DFT results

ZnTiO3 (space group Cmc2_1, #36) was studied in AM05 (remark: doubtful: it includes the strain energy of another functional's geometry), where its energy relative to the R-3 structure equals 59.02 meV/atom.